Computed values

Crystal & Symmetry & System & Method & Remark & Result & measured \\
\hline
intermetallic DyIrAl$_2$ & Cmcm & - & MACE-MPA-0 (machine-learned potential) & not the ground state; without LO-TO splitting & top zone-centre optical mode 330 cm-1 & - \\
beta-Ga$_2$O$_3$ & - & complex formed by In replacing Ga and the Li interstitial & PBE0 & - & pair binding energy (> 0 is attractive) for In$_\text{Ga}^{×}$ + Li$_\text{i}^{•}$ ⇌ (In$_\text{Ga}$–Li$_\text{i}$)$^{•}$ 0.10 eV & - \\
CaS$_3$ (calcium sulfide) & P-42$_1$m & - & r2SCAN meta-GGA & - & formation energy from the elements -1.1 eV per atom & - \\
Fe3Al2 & Fdd2 & (100) surface, 6.4 Å film & HISS & - & computed energy gap 0.0 eV & - \\
WInO$_4$ (tungsten indium oxide) & P-3m1 & - & r2SCAN meta-GGA & - & cell volume per atom 18 Å³ per atom & - \\
TcHICl6 & P1 & - & r2SCAN+rVV10 & - & mean net atomic charge of Tc from Bader analysis 1.68 e; mean net atomic charge of H from Bader analysis 0.42 e; mean net atomic charge of I from Bader analysis 0.40 e; mean net atomic charge of Cl from Bader analysis -0.42 e & - \\
trigonal AlPO$_4$(0001) with a rhombohedral Cr$_2$O$_3$(0001) overlayer & - & - & r2SCAN+rVV10 & - & shortest distance across the interface 1.71 Å; interface dipole -2.73 eV & - \\
As$_2$O$_5$ & P2$_1$2$_1$2$_1$ & S replacing O, site 4a at 0.21 0.22 0.25 & r2SCAN with HSE06 band edges & - & no-phonon line energy for electron trapping by the defect in charge state +1 2.44 eV; mean energy of the phonons coupled to electron capture by a center of charge +1 66 meV; luminescence peak if a centre of charge +1 captures an electron radiatively 1.51 eV & - \\
Ag$_3$TaTe$_2$Se$_2$ & Cmm2 & - & r2SCAN+rVV10 & - & C$_{11}$ 41.0 GPa; C$_{12}$ 20.1 GPa; C$_{13}$ 11.9 GPa; C$_{22}$ 40.0 GPa; C$_{23}$ 12.2 GPa; C$_{33}$ 45.1 GPa & - \\
SrTe (strontium telluride) & P6$_3$/mmc & at 6 GPa & DFT (PBEsol) & without LO-TO splitting & top zone-centre optical mode 187 cm-1 & - \\
La$_3$BiSe$_6$ (lanthanum bismuth selenide) & Cmc2$_1$ & - & r2SCAN shifted to the HSE06 gap + spin-orbit coupling & - & computed absorption onset energy minus bandgap 0.01 eV; direct absorption onset at α = 10 μm⁻¹ 1.92 eV; direct optical absorption coefficient α at λ = 589 nm 14 per μm; maximum theoretical PV efficiency for a 0.5-micrometer-thick absorber (direct absorption only) 27.6 % & - \\
P-6m2 WC(11-20) on I41md NbP(101) & - & - & r2SCAN+rVV10 & - & work of separation 3.65 J m-2; shortest distance across the interface 1.78 Å; contact potential V$_c$ 0.16 eV & - \\
perovskite KNiF3 & Pm-3m & - & r2SCAN0 & - & Ni spin moment 1.77 μB & ordered moment = 1.9 μB (perovskite, for Ni, neutron diffraction) \\
Zr$_8$C$_2$N & C2/m & - & r2SCAN meta-GGA & - & bare intraband plasma frequency ħω_p 2.60 eV; smallest principal value of unscreened ħω_p 2.28 eV; lowest plasmon energy ħω_pl 16.60 eV; solar absorptance at zero transmittance 46 %; luminous transmittance of a 10 nm thick film 28 %; hyperbolic bandwidth 0.00 eV & - \\
Li2NpBr6 & P-31m & - & r2SCAN+rVV10 & - & m$_h$ (∥ ab) 5.4 m0; effective hole mass along the crystallographic c axis 1.1 m0 & - \\
intermetallic K$_2$LiGaBi$_2$ & Ibam & - & r2SCAN+rVV10 & - & principal component of the electric field gradient at the bismuth site -52.7 ×10²¹ V/m²; EFG asymmetry parameter η at the Bi site 0.05; abs(C$_Q$) for Bi 538 MHz; highest zero-field quadrupole resonance frequency of the Bi nuclei 89.6 MHz & - \\